| Crystal | Symmetry | Method | Result |
|---|---|---|---|
| delta-Al3Ni2 | - | DFT-r2SCAN | resistivity at 300 K with current parallel to a 4.5 μΩ cm; electrical resistivity along the c axis at 300 K 6.5 μΩ cm |
| zirconium gallium carbide (Zr3GaC) | Cmcm | DFT-r2SCAN | resistivity at 300 K with current parallel to a 22 μΩ cm; electrical resistivity along the b axis at 300 K 81 μΩ cm; electrical resistivity along the c axis at 300 K 69 μΩ cm |